Computed values

formula	space group	functional	average electronic contribution to the dielectric constant
tetragonal MgIn2SnAs4	I-42m	r2SCAN+rVV10 and r2SCAN	10.97